[DFT-r2SCAN] Ta4FeAl in P4/mcc: zz component of the Ta electric-field-gradient tensor in its principal axis system = 11.3 ×10²¹ V/m², η_Q(Ta) = 0.21, absolute value of the nuclear quadrupole coupling constant of tantalum = 870 MHz, maximum tantalum nuclear quadrupole resonance (NQR) frequency = 186 MHz, zz component of the Fe electric-field-gradient tensor in its principal axis system = 1.56 ×10²¹ V/m², η_Q(Fe) = 0.00
[DFT-r2SCAN] Rb2CuBrF6 in I4/mmm: zz component of the Rb electric-field-gradient tensor in its principal axis system = 0.141 ×10²¹ V/m², η_Q(Rb) = 0.00, absolute value of the nuclear quadrupole coupling constant of rubidium = 0.456 MHz, maximum rubidium nuclear quadrupole resonance (NQR) frequency = 0.228 MHz, zz component of the Cu electric-field-gradient tensor in its principal axis system = -22.2 ×10²¹ V/m², η_Q(Cu) = 0.00
[DFT-r2SCAN] Ce3BeCrS7 in P63: zz component of the Be electric-field-gradient tensor in its principal axis system = 0.06 ×10²¹ V/m², η_Q(Be) = 0.00, absolute value of the nuclear quadrupole coupling constant of beryllium = 0.077 MHz, maximum beryllium nuclear quadrupole resonance (NQR) frequency = 0.039 MHz, zz component of the Cr electric-field-gradient tensor in its principal axis system = -0.82 ×10²¹ V/m², η_Q(Cr) = 0.00
[DFT-r2SCAN] CrFe14Al in P4/mmm: zz component of the Cr electric-field-gradient tensor in its principal axis system = 0.69 ×10²¹ V/m², η_Q(Cr) = 0.00, absolute value of the nuclear quadrupole coupling constant of chromium = 2.51 MHz, maximum chromium nuclear quadrupole resonance (NQR) frequency = 1.25 MHz, zz component of the Al electric-field-gradient tensor in its principal axis system = 0.20 ×10²¹ V/m², η_Q(Al) = 0.00
[r2SCAN+rVV10] Ba2PtBiN in P4/mmm: zz component of the Ba electric-field-gradient tensor in its principal axis system = 12.4 ×10²¹ V/m², η_Q(Ba) = 0.15, absolute value of the nuclear quadrupole coupling constant of barium = 70.5 MHz, maximum barium nuclear quadrupole resonance (NQR) frequency = 35.4 MHz, zz component of the Bi electric-field-gradient tensor in its principal axis system = 79.0 ×10²¹ V/m², η_Q(Bi) = 0.00
[DFT-r2SCAN] SrCdTi2O6 in C2/c: zz component of the Ti electric-field-gradient tensor in its principal axis system = -1.63 ×10²¹ V/m², η_Q(Ti) = 0.31, absolute value of the nuclear quadrupole coupling constant of titanium = 9.75 MHz, maximum titanium nuclear quadrupole resonance (NQR) frequency = 2.07 MHz
[DFT-r2SCAN] europium(II) sulfate in Pnma: zz component of the Eu electric-field-gradient tensor in its principal axis system = 9.56 ×10²¹ V/m², η_Q(Eu) = 0.80, absolute value of the nuclear quadrupole coupling constant of europium = 209 MHz, maximum europium nuclear quadrupole resonance (NQR) frequency = 57.1 MHz, zz component of the S electric-field-gradient tensor in its principal axis system = -0.59 ×10²¹ V/m², η_Q(S) = 0.91
[r2SCAN+rVV10] CdGe3Br8 in R-3m: zz component of the Cd electric-field-gradient tensor in its principal axis system = 0.46 ×10²¹ V/m², η_Q(Cd) = 0.00, zz component of the Ge electric-field-gradient tensor in its principal axis system = 0.67 ×10²¹ V/m², η_Q(Ge) = 0.12, absolute value of the nuclear quadrupole coupling constant of germanium = 3.16 MHz, maximum germanium nuclear quadrupole resonance (NQR) frequency = 0.526 MHz
[DFT-r2SCAN] CaPt2SnSb in P2_1/m: zz component of the Ca electric-field-gradient tensor in its principal axis system = 1.42 ×10²¹ V/m², η_Q(Ca) = 0.93, absolute value of the nuclear quadrupole coupling constant of calcium = 1.40 MHz, maximum calcium nuclear quadrupole resonance (NQR) frequency = 0.273 MHz, zz component of the Sn electric-field-gradient tensor in its principal axis system = -9.23 ×10²¹ V/m², η_Q(Sn) = 0.18
[DFT-r2SCAN] BaSr2CaPt in P4/mmm: zz component of the Sr electric-field-gradient tensor in its principal axis system = -8.90 ×10²¹ V/m², absolute value of the nuclear quadrupole coupling constant of strontium = 65.6 MHz, maximum strontium nuclear quadrupole resonance (NQR) frequency = 10.9 MHz, zz component of the Ca electric-field-gradient tensor in its principal axis system = -4.41 ×10²¹ V/m²
[r2SCAN+U+rVV10] CsTl2MoBr6 in P21/c: zz component of the Mo electric-field-gradient tensor in its principal axis system = -0.93 ×10²¹ V/m², η_Q(Mo) = 0.37, absolute value of the nuclear quadrupole coupling constant of molybdenum = 0.496 MHz, maximum molybdenum nuclear quadrupole resonance (NQR) frequency = 0.145 MHz
[DFT-r2SCAN] Cr5Al in Cmmm: zz component of the Al electric-field-gradient tensor in its principal axis system = -0.47 ×10²¹ V/m², η_Q(Al) = 0.86, absolute value of the nuclear quadrupole coupling constant of aluminum = 1.68 MHz, maximum aluminum nuclear quadrupole resonance (NQR) frequency = 0.454 MHz
[DFT-r2SCAN] Y2Pd5Zn2In in P4/mbm: zz component of the Y electric-field-gradient tensor in its principal axis system = -3.61 ×10²¹ V/m², η_Q(Y) = 0.95, zz component of the Zn electric-field-gradient tensor in its principal axis system = -4.65 ×10²¹ V/m², η_Q(Zn) = 0.00, absolute value of the nuclear quadrupole coupling constant of zinc = 13.7 MHz, maximum zinc nuclear quadrupole resonance (NQR) frequency = 4.12 MHz
[r2SCAN+rVV10] CsAcSeS in R3m: zz component of the Se electric-field-gradient tensor in its principal axis system = 0.58 ×10²¹ V/m², η_Q(Se) = 0.00, zz component of the S electric-field-gradient tensor in its principal axis system = 0.21 ×10²¹ V/m², η_Q(S) = 0.00, absolute value of the nuclear quadrupole coupling constant of sulfur = 0.348 MHz, maximum sulfur nuclear quadrupole resonance (NQR) frequency = 0.174 MHz
[r2SCAN+rVV10] K2AuSb in Cmcm: zz component of the K electric-field-gradient tensor in its principal axis system = -0.72 ×10²¹ V/m², η_Q(K) = 0.27, absolute value of the nuclear quadrupole coupling constant of potassium = 1.05 MHz, maximum potassium nuclear quadrupole resonance (NQR) frequency = 0.529 MHz, zz component of the Sb electric-field-gradient tensor in its principal axis system = -14.7 ×10²¹ V/m², η_Q(Sb) = 0.06
[r2SCAN+rVV10] Tl3AgS2 in C2/m: zz component of the Ag electric-field-gradient tensor in its principal axis system = -2.59 ×10²¹ V/m², η_Q(Ag) = 0.01
[DFT-r2SCAN] LaRuZn3 in P2_1/m: zz component of the La electric-field-gradient tensor in its principal axis system = 14.7 ×10²¹ V/m², η_Q(La) = 0.22, absolute value of the nuclear quadrupole coupling constant of lanthanum = 73.4 MHz, maximum lanthanum nuclear quadrupole resonance (NQR) frequency = 15.6 MHz, zz component of the Ru electric-field-gradient tensor in its principal axis system = 9.98 ×10²¹ V/m², η_Q(Ru) = 0.51
[DFT-r2SCAN] Sc4CuZnAl2 in R-3m: zz component of the Cu electric-field-gradient tensor in its principal axis system = 0.36 ×10²¹ V/m², η_Q(Cu) = 0.00, absolute value of the nuclear quadrupole coupling constant of copper = 1.90 MHz, maximum copper nuclear quadrupole resonance (NQR) frequency = 0.952 MHz, zz component of the Zn electric-field-gradient tensor in its principal axis system = -0.48 ×10²¹ V/m², η_Q(Zn) = 0.00
[DFT-r2SCAN] Y2Fe2Si2B in C2/m: zz component of the B electric-field-gradient tensor in its principal axis system = -1.67 ×10²¹ V/m², η_Q(B) = 0.41, absolute value of the nuclear quadrupole coupling constant of boron = 1.64 MHz, maximum boron nuclear quadrupole resonance (NQR) frequency = 0.841 MHz
[r2SCAN+rVV10] NaIBr4 in C2/c: zz component of the Na electric-field-gradient tensor in its principal axis system = -0.28 ×10²¹ V/m², η_Q(Na) = 0.75, absolute value of the nuclear quadrupole coupling constant of sodium = 0.705 MHz, maximum sodium nuclear quadrupole resonance (NQR) frequency = 0.384 MHz, zz component of the I electric-field-gradient tensor in its principal axis system = -159 ×10²¹ V/m², η_Q(I) = 0.01
[DFT-r2SCAN] Ti4RuIr3 in Fmmm: zz component of the Ti electric-field-gradient tensor in its principal axis system = -0.47 ×10²¹ V/m², η_Q(Ti) = 0.53, absolute value of the nuclear quadrupole coupling constant of titanium = 2.82 MHz, maximum titanium nuclear quadrupole resonance (NQR) frequency = 0.586 MHz, zz component of the Ru electric-field-gradient tensor in its principal axis system = 6.19 ×10²¹ V/m², η_Q(Ru) = 0.30
[r2SCAN+rVV10] Na3Tl2I5 in R-3m: zz component of the Tl electric-field-gradient tensor in its principal axis system = -3.46 ×10²¹ V/m², η_Q(Tl) = 0.00
[DFT-r2SCAN] Na2TiSb2S6 in C2/m: zz component of the Na electric-field-gradient tensor in its principal axis system = -0.23 ×10²¹ V/m², η_Q(Na) = 0.75, absolute value of the nuclear quadrupole coupling constant of sodium = 0.588 MHz, maximum sodium nuclear quadrupole resonance (NQR) frequency = 0.321 MHz, zz component of the Ti electric-field-gradient tensor in its principal axis system = -2.50 ×10²¹ V/m², η_Q(Ti) = 0.12
[DFT-r2SCAN] Ca2RuPtN in P4/mmm: zz component of the Ca electric-field-gradient tensor in its principal axis system = -3.60 ×10²¹ V/m², η_Q(Ca) = 0.87, absolute value of the nuclear quadrupole coupling constant of calcium = 3.55 MHz, maximum calcium nuclear quadrupole resonance (NQR) frequency = 0.699 MHz, zz component of the Ru electric-field-gradient tensor in its principal axis system = -18.2 ×10²¹ V/m², η_Q(Ru) = 0.00